DFT results

| Crystal | Space group | Method | Unit cell volume (hexagonal axes) [Å³] | Number of atoms in the cell | Volume per atom [Å³] |
|---|---|---|---|---|---|
| MgSnN₂ | R3m, no. 160 | PET-OMat-S (machine-learned potential) | 173.8 | 12 | 14.48 |